DFT results

When monoclinic InAlCl6 (C2, no. 5) is calculated with PET-MAD-S 1.6+D3(BJ) (machine-learned potential), the cell volume is 388.4 Å³ and the number of formula units Z is 2.

We ran r²SCAN+D3(BJ)-ATM+SOC on monoclinic Na4AuI2Cl (P2/m, no. 10) and found that its cell volume (8 atoms) is 225.5 Å³ and its volume per atom is 28.19 Å³.

We ran PBE on In2Al2PBi3 (Pmm2) and found that its cell volume is 264.8 Å³ and its number of formula units Z is 1.

We ran PBE on tetragonal Y2AlGe2 (P4/mbm, no. 127) and found that its cell volume is 213.9 Å³ and its number of formula units Z is 2.